Simulation summary

r²SCAN gives NiIr7 (space group Fm-3m) a unit cell volume (Z = 4) of 444.8 Å³.
r2SCAN+rVV10 gives rhombohedral KPdZr2Te6 (space group R-3, no. 148) a cell volume V (hexagonal axes) of 1056 Å³ and a number of formula units Z of 3.